r2SCAN run on Nb2Pb2C (space group P-3m1) finished: net moment = 0.00 μB/formula unit
r2SCAN run on cubic MoCoSi (space group F-43m, #216) (remark: another spin order may be lower) finished: total magnetic moment per formula unit = 0.89 μB
PBEsol+SOC run on tetragonal U₂RhC₂ (space group I4/mmm, #139) (remark: doubtful) finished: magnetic moment per formula unit = 0.90 μB
optB86b-vdW run on trigonal HfV₂O₆ (space group P-3m1, #164) (remark: another spin order may be lower) finished: total magnetic moment = 2.00 μB per formula unit
r2SCAN run on trigonal KY₂AgO₄ (space group P-3m1, #164) finished: total magnetic moment = 0.00 μB per formula unit
r2SCAN run on orthorhombic BaAg₂SnS₄ (space group I222, #23) finished: magnetic moment = 0.00 μB/formula unit
r2SCAN run on tetragonal Ca₂AlO₄ (space group I4/mmm, #139) finished: total spin moment per formula unit = 1.00 μB
r2SCAN run on monoclinic Pb₁₅Zr₁₆ReO₄₈ (space group Cm, #8) (remark: the magnetic order is undecided) finished: total spin moment = 1.00 μB per formula unit